First-principles data

- tetragonal SnRh2LaGe in No. 129, 119Sn Mössbauer resonance: DFT-r2SCAN isomer shift at Sn nuclei (CaSnO3 or SnO2 standard) 1.66 mm/s, quadrupole splitting (QS) at the Sn site 1.01 mm/s, EFG V_zz (Sn) -12.2 ×10²¹ V/m², electric field gradient asymmetry η at the tin nucleus 0.00
- orthorhombic SnPd4B in No. 36, 119Sn Mössbauer resonance: DFT-r2SCAN isomer shift at Sn nuclei (CaSnO3 or SnO2 standard) 1.62 mm/s, quadrupole splitting (QS) at the Sn site -1.39 mm/s, EFG V_zz (Sn) 16.7 ×10²¹ V/m², electric field gradient asymmetry η at the tin nucleus 0.16
- tetragonal BiSn2Ag in No. 123, 119Sn Mössbauer resonance: r²SCAN+rVV10 isomer shift at Sn nuclei (CaSnO3 or SnO2 standard) 2.85 mm/s, quadrupole splitting (QS) at the Sn site -0.08 mm/s, EFG V_zz (Sn) 1.01 ×10²¹ V/m², electric field gradient asymmetry η at the tin nucleus 0.00
- Ni9Sn2Sb in P4/mmm, 119Sn Mössbauer spectrum: DFT-r2SCAN isomer shift at Sn nuclei (CaSnO3 or SnO2 standard) 1.39 mm/s, quadrupole splitting (QS) at the Sn site 0.00 mm/s, EFG V_zz (Sn) -0.049 ×10²¹ V/m², electric field gradient asymmetry η at the tin nucleus 0.00
- monoclinic SnGaCa2 in No. 11, 119Sn Mössbauer resonance: DFT-r2SCAN isomer shift at Sn nuclei (CaSnO3 or SnO2 standard) 1.88 mm/s, quadrupole splitting (QS) at the Sn site -0.38 mm/s, EFG V_zz (Sn) 4.61 ×10²¹ V/m², electric field gradient asymmetry η at the tin nucleus 0.08
- cubic SnCaFr2Cl6 in No. 225, 119Sn Mössbauer resonance: r²SCAN+rVV10 isomer shift at Sn nuclei (CaSnO3 or SnO2 standard) 4.42 mm/s, quadrupole splitting (QS) at the Sn site 0.00 mm/s
- orthorhombic SnCs2As in No. 57, 119Sn Mössbauer resonance: r²SCAN+rVV10 isomer shift at Sn nuclei (CaSnO3 or SnO2 standard) 2.42 mm/s, quadrupole splitting (QS) at the Sn site -1.00 mm/s, EFG V_zz (Sn) 11.6 ×10²¹ V/m², electric field gradient asymmetry η at the tin nucleus 0.45
- orthorhombic SnGe2TeSe2 in No. 36, 119Sn Mössbauer resonance: r²SCAN+rVV10 isomer shift at Sn nuclei (CaSnO3 or SnO2 standard) 3.47 mm/s, quadrupole splitting (QS) at the Sn site -0.50 mm/s, EFG V_zz (Sn) 5.98 ×10²¹ V/m², electric field gradient asymmetry η at the tin nucleus 0.25
- orthorhombic ReSnO4Cl in No. 31, 119Sn Mössbauer resonance: r²SCAN+rVV10 isomer shift at Sn nuclei (CaSnO3 or SnO2 standard) 3.92 mm/s, quadrupole splitting (QS) at the Sn site 1.12 mm/s, EFG V_zz (Sn) -13.2 ×10²¹ V/m², electric field gradient asymmetry η at the tin nucleus 0.40
- tetragonal Sn4Pt5Pd4 in No. 87, 119Sn Mössbauer resonance: DFT-r2SCAN isomer shift at Sn nuclei (CaSnO3 or SnO2 standard) 1.47 mm/s, quadrupole splitting (QS) at the Sn site 0.84 mm/s, EFG V_zz (Sn) -8.91 ×10²¹ V/m², electric field gradient asymmetry η at the tin nucleus 0.92
- Cu2Sn3 in R-3c, 119Sn Mössbauer spectrum: DFT-r2SCAN isomer shift at Sn nuclei (CaSnO3 or SnO2 standard) 2.33 mm/s, quadrupole splitting (QS) at the Sn site -1.33 mm/s, EFG V_zz (Sn) 15.9 ×10²¹ V/m², electric field gradient asymmetry η at the tin nucleus 0.23
- rhombohedral SnGa2HgCl8 in No. 166, 119Sn Mössbauer resonance: r²SCAN+rVV10 isomer shift at Sn nuclei (CaSnO3 or SnO2 standard) 4.34 mm/s, quadrupole splitting (QS) at the Sn site 0.49 mm/s, EFG V_zz (Sn) -5.87 ×10²¹ V/m², electric field gradient asymmetry η at the tin nucleus 0.00
- hexagonal SnTiCu2 in No. 194, 119Sn Mössbauer resonance: DFT-r2SCAN isomer shift at Sn nuclei (CaSnO3 or SnO2 standard) 1.43 mm/s, quadrupole splitting (QS) at the Sn site -0.38 mm/s, EFG V_zz (Sn) 4.61 ×10²¹ V/m², electric field gradient asymmetry η at the tin nucleus 0.00
- EuSnSi3O9 in P-6c2, 119Sn Mössbauer spectrum: DFT-r2SCAN isomer shift at Sn nuclei (CaSnO3 or SnO2 standard) -0.13 mm/s, quadrupole splitting (QS) at the Sn site 0.00 mm/s, EFG V_zz (Sn) -0.031 ×10²¹ V/m², electric field gradient asymmetry η at the tin nucleus 0.00
- orthorhombic SnB5O7F3 in No. 36, 119Sn Mössbauer resonance: DFT-r2SCAN isomer shift at Sn nuclei (CaSnO3 or SnO2 standard) 4.69 mm/s, quadrupole splitting (QS) at the Sn site -0.50 mm/s, EFG V_zz (Sn) 5.76 ×10²¹ V/m², electric field gradient asymmetry η at the tin nucleus 0.49
- rhombohedral SnLiNa2Br6 in No. 146, 119Sn Mössbauer resonance: r²SCAN+rVV10 isomer shift at Sn nuclei (CaSnO3 or SnO2 standard) 2.84 mm/s, quadrupole splitting (QS) at the Sn site -0.01 mm/s, EFG V_zz (Sn) 0.154 ×10²¹ V/m², electric field gradient asymmetry η at the tin nucleus 0.00